DFT results

## Ba2TaNbO6 (space group P4/mmm)
N12 results
cell volume V: 134.3 Å³
number of atoms in the cell: 10
volume per atom: 13.43 Å³

## ordered LiIn$_{0.5}$Ga$_{0.5}$Te$_2$ (space group I-42m)
r²SCAN results
cell volume V (16 atoms): 500.8 Å³

## NbGe2Sb (space group R3m)
PBEsol results
cell volume V (hexagonal axes, Z = 3): 241.2 Å³
volume per atom: 20.10 Å³

## Pt$_4$Pd$_3$Au$_5$ (space group Cm)
HSE12 results
cell volume V (Z = 2): 383.1 Å³
volume per atom: 15.96 Å³

## CdHgMg2SSe3 (space group Cm)
r²SCAN results
cell volume V (32 atoms): 858.7 Å³

## InSiTe$_3$ (space group P-31m)
r2SCAN+rVV10 results
cell volume V: 312.8 Å³
number of formula units Z: 2
volume per atom: 31.28 Å³

## La$_2$FeHgO$_6$ (space group R-3)
PBEsol results
remark: doubtful
cell volume V (hexagonal axes): 391.7 Å³
number of atoms in the cell: 30
volume per atom: 13.06 Å³

## CsCl-type SiOs
PBEsol results
cell volume V: 25.26 Å³
number of atoms in the cell: 2

## PtCu$_3$Al$_6$ (space group P3m1)
r²SCAN results
cell volume V: 149.7 Å³
number of formula units Z: 1
volume per atom: 14.97 Å³

## Ca2ZnO2I2 (space group C2/m)
PET-MAD-S 1.6 (machine-learned potential) results
cell volume V (14 atoms): 325.6 Å³
volume per atom: 23.26 Å³

## YNbSi (space group P4/nmm)
r²SCAN results
cell volume V: 125.2 Å³
number of formula units Z: 2

## Fe$_3$RhN$_4$ (space group I-42m)
r²SCAN results
cell volume V: 157.0 Å³
number of formula units Z: 2
volume per atom: 9.810 Å³

## Pd$_3$Sn (space group Pmmn)
r²SCAN results
cell volume V: 128.6 Å³
number of atoms in the cell: 8
volume per atom: 16.07 Å³

## Ru2Pt (space group C2/c)
r2SCAN+rVV10 results
cell volume V: 167.2 Å³
number of atoms in the cell: 12

## NiAs-type magnesium telluride
MS2 results
cell volume V (4 atoms): 103.8 Å³

## Cd5SSe3Te (space group Imm2)
r2SCAN+rVV10 results
cell volume V (20 atoms): 576.9 Å³

## TiMoVCrC$_2$ (space group P4mm)
MACE-MPA-0 (machine-learned potential) results
cell volume V: 67.08 Å³
number of formula units Z: 1
volume per atom: 11.18 Å³

## SnPtS$_2$Te$_2$ (space group P3m1)
rVV10 results
cell volume V (Z = 1): 153.7 Å³

## FeCo$_2$Ga$_5$ (space group P4$_2$/m)
r²SCAN results
cell volume V (16 atoms): 238.1 Å³

## MgSnAs2 (space group R3m)
PBEsol results
cell volume V (hexagonal axes): 337.8 Å³
number of atoms in the cell: 12

## HfNbSi$_2$C$_4$ (space group P3m1)
LAK results
cell volume V: 103.2 Å³
number of formula units Z: 1
volume per atom: 12.90 Å³

## Fe10Ga5Sn (space group Immm)
PBEsol results
cell volume V: 392.6 Å³
number of atoms in the cell: 32

## ordered Na$_{1.5}$Li$_{0.5}$SrSe$_2$ (space group Cm)
PBEsol results
cell volume V (20 atoms): 524.3 Å³

## Sn$_3$Pb$_2$Si$_3$ (space group P3m1)
PBEsol results
cell volume V: 240.9 Å³
number of formula units Z: 1